- CaLaPt4 in F-43m: r2SCAN states at Fermi level with spin-orbit coupling 0.82 per eV per atom, cohesive energy with spin-orbit coupling 5.50 eV/atom
- BaPd2Au in R-3m: r2SCAN states at Fermi level with spin-orbit coupling 0.29 per eV per atom
- La8Sb5Te in I-4: r2SCAN+rVV10 states at Fermi level with spin-orbit coupling 1.06 per eV per atom
- Tl5TaSe6 in C2/m: r2SCAN+rVV10 states at Fermi level with spin-orbit coupling 0.25 per eV per atom
- Ac3ZnFe2O9 in P-3m1: r2SCAN+U states at Fermi level with spin-orbit coupling 0.11 per eV per atom
- Au2ZrAl in Fm-3m: r2SCAN states at Fermi level with spin-orbit coupling 0.30 per eV per atom
- Pt3Rh2Se10 in P-3m1: r2SCAN+rVV10 states at Fermi level with spin-orbit coupling 0.28 per eV per atom
- La2Au2Zn in P4/mbm: r2SCAN states at Fermi level with spin-orbit coupling 0.84 per eV per atom
- Sc3Au4Zn2 in Amm2: r2SCAN states at Fermi level with spin-orbit coupling 0.62 per eV per atom
- Zr2PtGa2 in C2/m: r2SCAN states at Fermi level with spin-orbit coupling 0.78 per eV per atom
- Sc6IrCu5 in Cmmm: r2SCAN states at Fermi level with spin-orbit coupling 0.64 per eV per atom, cohesive energy with spin-orbit coupling 4.59 eV/atom
- TlPt(PO4)2 in R-3: r2SCAN states at Fermi level with spin-orbit coupling 0.43 per eV per atom
- ZrTaC2 in P4/mmm: r2SCAN states at Fermi level with spin-orbit coupling 0.27 per eV per atom, cohesive energy with spin-orbit coupling 7.93 eV/atom
- BaSrPt8B2 in P6/mmm: r2SCAN states at Fermi level with spin-orbit coupling 0.43 per eV per atom
- MgPtGa6 in C2/m: r2SCAN states at Fermi level with spin-orbit coupling 0.32 per eV per atom
- AgAu14Ga in Amm2: r2SCAN states at Fermi level with spin-orbit coupling 0.32 per eV per atom
- Ti2Pd3Pt3 in P63/mmc: r2SCAN states at Fermi level with spin-orbit coupling 0.23 per eV per atom
- LaIrO4 in P2_1/c: r2SCAN states at Fermi level with spin-orbit coupling 0.34 per eV per atom, cohesive energy with spin-orbit coupling 5.68 eV/atom
- SrPtGe3 in I4mm: r2SCAN states at Fermi level with spin-orbit coupling 0.29 per eV per atom
- YHfRu2 in P4/mmm: r2SCAN states at Fermi level with spin-orbit coupling 0.39 per eV per atom, cohesive energy with spin-orbit coupling 6.18 eV/atom
- Ru2PtAl3 in Cmmm: r2SCAN states at Fermi level with spin-orbit coupling 0.20 per eV per atom, cohesive energy with spin-orbit coupling 5.62 eV/atom
- HfCu4Si2 in P4_2/mnm: r2SCAN states at Fermi level with spin-orbit coupling 0.32 per eV per atom, cohesive energy with spin-orbit coupling 4.74 eV/atom
- YHfPt in P4/nmm: r2SCAN states at Fermi level with spin-orbit coupling 1.01 per eV per atom, cohesive energy with spin-orbit coupling 6.03 eV/atom
- CoCuSn6 in R-3: r2SCAN states at Fermi level with spin-orbit coupling 0.55 per eV per atom